Simulation summary

r²SCAN+U, at the ground state's structure run on SrAl2S4 (C2/c) finished: predicted Ce³⁺ 5d level position below the host CBM = 1.45 eV
r²SCAN+U, at the ground state's structure run on LiBaMgGaSiN₄ (I4₁/a, #88) finished: predicted Ce³⁺ 5d level position below the host CBM = 0.80 eV
PBEsol, at the ground state's structure run on NaGdI₄ (P2/c, #13) finished: predicted Ce³⁺ 5d level position below the host CBM = 0.91 eV
PBEsol, at the ground state's structure run on Gd₃GaO₆ (Cmc2₁, #36) finished: predicted Ce³⁺ 5d level position below the host CBM = -0.16 eV